{"compound": "CrH6Sc2", "space_group": "Fm-3m", "method": "r2SCAN", "unit cell volume (36 atoms) [Å³]": 279.7, "volume per atom [Å³]": 7.770}